DFT results

At the HSE06 hybrid DFT level, Al11NO15 (space group P1) shows a theoretical band gap of 5.96 eV.